First-principles data

We ran r2SCAN shifted to the HSE06 gap on CeCuOTe in #11 and found that its refractive index at long wavelengths is 2.65, its electronic permittivity is 7.01, its refractive index at 589 nm is 2.87, its birefringence at long wavelengths is 0.083, its birefringence at 589 nm is 0.129 and its onset of direct absorption at 1 per μm is 2.31 eV. When SrCaSi in #62 (600 K) is calculated with r2SCAN meta-GGA, the lattice thermal conductivity (a) is 1.2 W/(m K), the lattice thermal conductivity (b) is 1.3 W/(m K) and the lattice thermal conductivity (c) is 1.3 W/(m K). We ran r2SCAN with HSE06 band edges on a selenium vacancy in orthorhombic FeSe2 (at the allowed chemical potentials that minimize its formation energy) and found that its formation energy with Fermi level at valence band top (charge +1) is 2.49 eV, its formation energy with Fermi level at valence band top (charge 0) is 3.19 eV, its formation energy with Fermi level at valence band top (charge -1) is 3.92 eV, its formation energy with Fermi level at valence band top (charge -2) is 4.82 eV and its formation energy with Fermi level at valence band top (charge -3) is 6.46 eV. When AgTa2S4 in #156 is calculated with r2SCAN+rVV10, the wavelength (dip in reflectance) is 610 nm and the reflectance (dip in reflectance) is 26 %. We ran HSE06 hybrid DFT on the NiAl2 (100) surface in #139 (6.0 Å thick layer) (remark: doubtful) and found that its density of states within about 0.2 eV of the Fermi level is 0.369 states/eV per atom. When Ta2MoTe2S4 in #156 is calculated with HSE06 hybrid DFT, the calculated band gap is 0.00 eV. When Co3In in #194 is calculated with r2SCAN meta-GGA, the density is 8.77 g/cm³, the energy above competing phases is 202 meV/atom, the cohesive energy is 3.95 eV/atom and the states at Fermi level is 0.49 per eV per atom. When Y6Si2TeSe3 in C2/m is calculated with r2SCAN+rVV10, the interband ε2 (3 eV) is 7.3 and the interband ε2 (5 eV) is 7.6. We ran DFT-LDA on the Pd3In (0001) surface in #194 (15.9 Å thick layer) (remark: doubtful) and found that its density of states within about 0.2 eV of the Fermi level is 0.748 states/eV per atom. We ran ensemble Monte Carlo (on r2SCAN's valleys corrected by HSE06) on MgCdInAsSe2 in #160 (remark: with imaginary phonons left out) and found that its fall of the electrons' velocity between the field of its maximum and twice that field is 32 %, its maximum drift velocity of electrons is 1.75 10⁷ cm/s, its field at which electrons reach 90% of their maximum velocity is 21 kV/cm, its electron mobility along the field by Monte Carlo is 750 cm²/(V s), its field at the electrons' peak velocity is 28 kV/cm and its mean velocity of electrons over their first 50 nm at 100 kV/cm is 3.80 10⁷ cm/s. When BaWO4 in #14 is calculated with r2SCAN meta-GGA, the mean Bader charge (Ba) is 1.67 e, the mean Bader charge (W) is 3.06 e and the mean Bader charge (O) is -1.18 e. When Ni9Cu2Zn in P4/mmm is calculated with r2SCAN with spin–orbit coupling, the orbital moments (spins along c, Cu) is 0.002 μB and the orbital moments (spins along a, Cu) is 0.003 μB. We ran HSE06 hybrid DFT on ReCoGe in #189 (remark: doubtful) and found that its volume is 13.1 Å³ per atom. We ran r2SCAN meta-GGA on Zr2CuAuGa2 in P3m1 and found that its interband ε2 (0.5 eV) is 2.1, its interband ε2 (0.75 eV) is 32, its interband ε2 (1 eV) is 31, its interband ε2 (1.25 eV) is 19, its interband ε2 (1.5 eV) is 24 and its interband ε2 (2 eV) is 24. When Sr2PtPd3 in #166 is calculated with HSE06 hybrid DFT, the volume is 20.3 Å³ per atom. When the MnFe4CoRh2 (001) surface in #129 is calculated with r2SCAN meta-GGA, the surface energy is 2.02 J/m². We ran r2SCAN meta-GGA on Mg2NiPd in P4/mmm and found that its magnetic moment is 0.08 μB per atom. When Ca2HfTiO6 in #87 is calculated with GW (G₀W₀@r2SCAN), the calculated band gap is 4.92 eV. When LaAgSb in #187 is calculated with HSE06 hybrid DFT, the lowest optical phonon at the zone centre (negative if imaginary) is 38.02 cm⁻¹. When CsLiCdO2 in #12 is calculated with r2SCAN meta-GGA, the electron density of states mass is 0.37 m_e, the effective density of conduction states at 300 K is 5.7e+18 per cm³, the distance to the next conduction band is 1.42 eV, the hole mass is 2.8 m_e, the hole density of states mass is 4.8 m_e and the effective density of valence states at 300 K is 2.6e+20 per cm³. When Cu2Sb on AlN(000-1) is calculated with r2SCAN with HSE06 band edges (remark: this method failed its lab check), the electron barrier is 3.54 eV and the hole barrier is 2.07 eV. When La4YMg2 in #166 is calculated with r2SCAN meta-GGA (remark: metallic, and in good metals electrons carry most of the heat), the bulk over shear modulus is 2.25, the longitudinal sound speed is 3.26 km/s, the transverse sound speed is 1.72 km/s, the mean sound speed is 1.93 km/s, the Debye temperature is 178 K and the minimum lattice thermal conductivity is 0.36 W/(m K). When electrons in Mg6ZrO8 in Fm-3m is calculated with HSE06 with spin–orbit coupling, the Seebeck coefficient at 900 K (doping 1e+18 per cm³) is -528 μV/K, the Seebeck coefficient at 900 K (doping 1e+19 per cm³) is -332 μV/K and the Seebeck coefficient at 900 K (doping 1e+20 per cm³) is -149 μV/K. When BaBi2F12 in #2 is calculated with r2SCAN and r2SCAN+rVV10, the electronic permittivity is 2.53, the ionic permittivity is 4.57, the refractive index is 1.59, the birefringence is 0.034, the reflectance below the gap is 0.052 and the electronic polarisability is 17.3 Å³ per formula unit. When P-6m2 TaN(11-20) on Pnma TlAgTe(001) is calculated with r2SCAN+rVV10 with HSE06 band edges (remark: this method failed a lab check: a barrier's change between two metals on one substrate), the electron barrier is 0.475 eV and the hole barrier is 0.404 eV. We ran r2SCAN meta-GGA on LaCu2Al in #194 and found that its states at the Fermi level per eV per atom of its element (La 5d) is 1.38, its states at the Fermi level per eV per atom of its element (La 4f) is 0.10, its states at the Fermi level per eV per atom of its element (Cu 3d) is 0.12 and its states at the Fermi level per eV per atom of its element (Al 3p) is 0.71. When holes in Ba7Bi4O in C2/m is calculated with r2SCAN with spin–orbit coupling (remark: The undoped crystal's own electrons and holes change the coefficient by 10 μV/K or more up to 10¹⁸ per cm³ at 600 K and up to 10¹⁹ at 900 K, and the second set's often at heavier doping and lower temperature too. Those values, of which some even have their sign reversed, hang on the gap, and on giving electrons and holes the same relaxation time. r2SCAN usually makes a gap too narrow. HSE06 gives these bands a gap of 1.09 eV), the Seebeck coefficient at 900 K (doping 1e+18 per cm³) is -288 μV/K, the Seebeck coefficient at 900 K (doping 1e+19 per cm³) is 394 μV/K, the Seebeck coefficient at 900 K (doping 1e+20 per cm³) is 325 μV/K and the Seebeck coefficient at 900 K (doping 1e+21 per cm³) is 126 μV/K. When NiIrGaAl in #99 is calculated with r2SCAN meta-GGA, the nearest neighbours (Ni–Ga) is 2.48 Å, the nearest neighbours (Ni–Al) is 2.51 Å and the nearest neighbours (Ir–Al) is 2.57 Å. We ran r2SCAN+rVV10 shifted to the HSE06 gap on RbPrSe4 in #125 (remark: 4f levels left out) and found that its calculated onset above band gap is 0.92 eV, its onset of direct absorption at 10 per μm is 2.75 eV, its direct absorption at 589 nm is 0.00 per μm and its efficiency of an ideal solar cell 0.5 μm thick by direct absorption is 8.9 %. We ran r2SCAN meta-GGA on AlAs in P42/mnm (-3.6% uniaxial strain along [110]) and found that its lowest optical phonon at the zone centre (negative if imaginary) is 17.96 cm⁻¹, its mean lattice thermal conductivity at 300 K is 30.57 W/(m K), its lattice thermal conductivity across the c axis at 300 K is 25.48 W/(m K), its lattice thermal conductivity along the c axis at 300 K is 40.75 W/(m K) and its mean lattice thermal conductivity at 300 K with a single isotope of each element is 30.57 W/(m K). In the lab, unstrained AlAs (F-43m) shows a thermal conductivity of 0.8 W/(cm K) (300 K) and a thermal conductivity of 0.91 W/(cm K). In the lab, unstrained AlAs (sphalerite, F-43m) shows a thermal conductivity of 84 W/(m K) (300 K). We ran r2SCAN meta-GGA on Cs2LiAsO4 in Cmc21 and found that its mean phonon frequency (Cs) is 66 cm-1, its mean phonon frequency (Li) is 407 cm-1, its mean phonon frequency (As) is 318 cm-1 and its mean phonon frequency (O) is 406 cm-1. We ran r2SCAN meta-GGA on CaRhGe in P21/c and found that its absorption of a small sphere in water (400 to 700 nm) is 18 μm²/μm³ and its absorption of a small sphere in water (700 to 1350 nm) is 6.4 μm²/μm³.